DFT results

* trigonal C8Sc3V6 in P31m, No. 157: r2SCAN meta-GGA magnetic moment 0.00 μB per formula unit